[r2SCAN+rVV10 with HSE06 band edges] SrN6 (011) covered by CsF (110), fit 3: band offset VBM(film) − VBM(substrate) = -3.19 eV, band offset CBM(film) − CBM(substrate) = -0.753 eV
[r2SCAN+rVV10 with HSE06 band edges] Ge (110) covered by RbIO3 (11-20): band offset VBM(film) − VBM(substrate) = -3.29 eV, band offset CBM(film) − CBM(substrate) = -0.370 eV
[r2SCAN+rVV10 with HSE06 band edges] Ge (100) covered by RbN3 (001): band offset VBM(film) − VBM(substrate) = -3.10 eV, band offset CBM(film) − CBM(substrate) = 1.79 eV
[r2SCAN+rVV10 with HSE06 band edges] SrSnO3 (010) covered by orthorhombic perovskite BaTiO3 (100): band offset VBM(film) − VBM(substrate) = 0.43 eV, band offset CBM(film) − CBM(substrate) = 0.37 eV
[r2SCAN+rVV10 with HSE06 band edges] Cu2WS4 (001) covered by TiO2 (112) [I41/amd]: band offset VBM(film) − VBM(substrate) = -1.90 eV, band offset CBM(film) − CBM(substrate) = -0.612 eV
[r2SCAN+rVV10 with HSE06 band edges] CaAgAs (10-10) covered by Sr4As2O (101): band offset VBM(film) − VBM(substrate) = -0.895 eV
[r2SCAN+rVV10 with HSE06 band edges] monoclinic BiVO4 (110) covered by AlGaN2 (010) [wurtzite (10-10)]: band offset VBM(film) − VBM(substrate) = 0.236 eV, band offset CBM(film) − CBM(substrate) = 1.49 eV
[r2SCAN+rVV10 with HSE06 band edges] SrZnO2 (001) covered by MoSe2 (0001): band offset VBM(film) − VBM(substrate) = 1.09 eV, band offset CBM(film) − CBM(substrate) = -1.36 eV
[r2SCAN+rVV10 with HSE06 band edges] SrZnO2 (001) covered by SiSe2 (100): band offset VBM(film) − VBM(substrate) = 0.27 eV, band offset CBM(film) − CBM(substrate) = -0.93 eV
[r2SCAN+rVV10 with HSE06 band edges] La2O2S (0001) covered by MgO (100): band offset VBM(film) − VBM(substrate) = -0.580 eV, band offset CBM(film) − CBM(substrate) = 2.03 eV
[r2SCAN+rVV10 with HSE06 band edges] I-42d CuAlSe2(110) on F-43m AlP(110): band offset VBM(film) − VBM(substrate) = 0.32 eV
[r2SCAN+rVV10 with HSE06 band edges] CaGe2O5 (10-1) covered by ZrSe3 (001): band offset VBM(film) − VBM(substrate) = 0.990 eV, band offset CBM(film) − CBM(substrate) = -2.73 eV
[r2SCAN+rVV10 with HSE06 band edges] R3m BaTiO3(11-20) on Fd-3m MgAl2O4(110): band offset VBM(film) − VBM(substrate) = 0.36 eV, band offset CBM(film) − CBM(substrate) = -3.25 eV
[r2SCAN+rVV10 with HSE06 band edges] ErAuSn (110) covered by BeO (11-20) (remark: 4f levels left out): band offset VBM(film) − VBM(substrate) = -5.24 eV, band offset CBM(film) − CBM(substrate) = 4.33 eV
[r2SCAN+rVV10 with dielectric-dependent hybrid r2SCAN band edges] cubic C (100) covered by InN (10-10), fit 3 (remark: this method missed its lab check): band offset VBM(film) − VBM(substrate) = -0.26 eV, band offset CBM(film) − CBM(substrate) = -5.06 eV
[DFT-HSE06] CuAlTe2 (001) covered by ZnTe (100), fit 3 (remark: not checked against measurements): band offset VBM(film) − VBM(substrate) = -0.28 eV, band offset CBM(film) − CBM(substrate) = -0.35 eV
[r2SCAN+rVV10 with HSE06 band edges] P4mm PbTiO3(100) on Pnma MgB4(100): band offset VBM(film) − VBM(substrate) = -3.20 eV, band offset CBM(film) − CBM(substrate) = -1.02 eV
[r2SCAN+rVV10 with dielectric-dependent hybrid r2SCAN band edges] AlP (110) covered by CuCl (110) (remark: this method missed its lab check): band offset VBM(film) − VBM(substrate) = -0.28 eV, band offset CBM(film) − CBM(substrate) = 0.22 eV
[r2SCAN+rVV10] HgCdTe2 (112) [zincblende (110)] covered by AgInTe2 (110), fit 3 (remark: not checked against measurements): band offset VBM(film) − VBM(substrate) = 0.12 eV, band offset CBM(film) − CBM(substrate) = 0.45 eV
[r2SCAN+rVV10 with HSE06 band edges] La2GeI2 (0001) covered by As2Te3 (001): band offset VBM(film) − VBM(substrate) = 0.268 eV, band offset CBM(film) − CBM(substrate) = 0.297 eV
[r2SCAN+rVV10 with HSE06 band edges] R-3 MgTiO3(0001) on P42/mnm GeO2(101): band offset VBM(film) − VBM(substrate) = 1.64 eV, band offset CBM(film) − CBM(substrate) = 3.16 eV
[r2SCAN+rVV10 with HSE06 band edges] SnO2 (110) covered by NaHF2 (01-12), fit 3: band offset VBM(film) − VBM(substrate) = -1.87 eV, band offset CBM(film) − CBM(substrate) = 4.69 eV
[r2SCAN+rVV10 with HSE06 band edges] BiOF (001) covered by Rb2S (110): band offset VBM(film) − VBM(substrate) = 1.67 eV
[r2SCAN+rVV10 with HSE06 band edges] Fm-3m TmN(100) on R-3c Ga2O3(10-11) (remark: 4f levels left out): band offset VBM(film) − VBM(substrate) = 2.37 eV, band offset CBM(film) − CBM(substrate) = -1.33 eV
[r2SCAN+rVV10 with HSE06 band edges] SiO2 (101) [P41212] covered by AgGaS2 (110): band offset VBM(film) − VBM(substrate) = 3.06 eV, band offset CBM(film) − CBM(substrate) = -2.23 eV